Calculated properties

With r2SCAN meta-GGA, we obtain for Al3CoMg3Si2 (space group P-62m, hexagonal) an E_above_hull of 119 meV/atom, an E_coh per atom of 3.48 eV/atom, a total DOS at the Fermi energy of 0.23 per eV per atom, a band value of the electronic specific heat coefficient of 4.77 mJ/(mol K²) and a density ρ of 3.05 g/cm³. With r2SCAN meta-GGA, we obtain for Ag7TeSe3 (space group Cm, monoclinic) an E_above_hull of 59 meV/atom, an E_coh per atom of 2.78 eV/atom, a total DOS at the Fermi energy of 0.52 per eV per atom, a band value of the electronic specific heat coefficient of 13.3 mJ/(mol K²), a density ρ of 7.23 g/cm³ and a formation energy E_f calculated with spin–orbit coupling (SOC) of -0.060 eV/atom. With r2SCAN+U, we obtain for SnFe2Ba3O9 (space group P-3m1, trigonal) an E_above_hull of 51 meV/atom, a total DOS at the Fermi energy of 0.18 per eV per atom, a band value of the electronic specific heat coefficient of 6.5 mJ/(mol K²), a density ρ of 6.69 g/cm³ and a formation energy E_f calculated with spin–orbit coupling (SOC) of -2.270 eV/atom. With r2SCAN meta-GGA, we obtain for Nb5Ta4Hf (space group P4/mmm, tetragonal) an E_above_hull of 37 meV/atom, an E_coh per atom of 7.00 eV/atom, a total DOS at the Fermi energy of 1.41 per eV per atom, a band value of the electronic specific heat coefficient of 33.3 mJ/(mol K²), a density ρ of 12.32 g/cm³ and a formation energy E_f calculated with spin–orbit coupling (SOC) of 0.030 eV/atom. With r2SCAN meta-GGA, we obtain for Sn3Pt2PdCe3 (space group P-62m, hexagonal) an E_above_hull of 0.0 meV/atom, an E_coh per atom of 5.19 eV/atom, a total DOS at the Fermi energy of 0.45 per eV per atom, a band value of the electronic specific heat coefficient of 9.54 mJ/(mol K²), a density ρ of 10.1 g/cm³ and a formation energy E_f calculated with spin–orbit coupling (SOC) of -1.040 eV/atom. With r2SCAN+rVV10, we obtain for Ba2Ag4BiAs3 (space group P-4m2) an E_above_hull of 40 meV/atom, an E_coh per atom of 3.43 eV/atom, a total DOS at the Fermi energy of 0.27 per eV per atom, a band value of the electronic specific heat coefficient of 6.3 mJ/(mol K²), a density ρ of 7.77 g/cm³ and a formation energy E_f calculated with spin–orbit coupling (SOC) of -0.542 eV/atom. With r2SCAN meta-GGA, we obtain for Ba3RhAg (space group P21/m) an E_above_hull of 38 meV/atom, an E_coh per atom of 3.09 eV/atom, a total DOS at the Fermi energy of 0.44 per eV per atom, a band value of the electronic specific heat coefficient of 5.20 mJ/(mol K²) and a density ρ of 5.18 g/cm³. With r2SCAN meta-GGA, we obtain for AuZr2N (space group Cmcm, orthorhombic) an E_above_hull of 0.0 meV/atom, an E_coh per atom of 6.22 eV/atom, a total DOS at the Fermi energy of 0.26 per eV per atom, a band value of the electronic specific heat coefficient of 2.44 mJ/(mol K²), a density ρ of 10.19 g/cm³ and a formation energy E_f calculated with spin–orbit coupling (SOC) of -1.341 eV/atom. With r2SCAN meta-GGA, we obtain for In2Sc2N (space group R-3m, rhombohedral) an E_above_hull of 105 meV/atom, an E_coh per atom of 4.58 eV/atom, a total DOS at the Fermi energy of 0.57 per eV per atom, a band value of the electronic specific heat coefficient of 6.70 mJ/(mol K²) and a density ρ of 5.83 g/cm³. With r2SCAN meta-GGA, we obtain for RhZrSc2 (space group Imm2, orthorhombic) an E_above_hull of 58 meV/atom, an E_coh per atom of 5.29 eV/atom, a total DOS at the Fermi energy of 0.80 per eV per atom, a band value of the electronic specific heat coefficient of 7.52 mJ/(mol K²) and a density ρ of 5.79 g/cm³. With r2SCAN meta-GGA, we obtain for Ir4CaB4 (space group P4_2/nmc, tetragonal) an E_above_hull of 96 meV/atom, an E_coh per atom of 6.61 eV/atom, a total DOS at the Fermi energy of 0.37 per eV per atom, a band value of the electronic specific heat coefficient of 7.83 mJ/(mol K²), a density ρ of 13.24 g/cm³ and a formation energy E_f calculated with spin–orbit coupling (SOC) of -0.434 eV/atom. Calculations on CrPtB (space group Cmcm) with r2SCAN meta-GGA yield an E_above_hull of 44 meV/atom, an E_coh per atom of 5.47 eV/atom, a total DOS at the Fermi energy of 0.42 per eV per atom, a band value of the electronic specific heat coefficient of 2.97 mJ/(mol K²), a density ρ of 12.63 g/cm³ and a formation energy E_f calculated with spin–orbit coupling (SOC) of -0.336 eV/atom.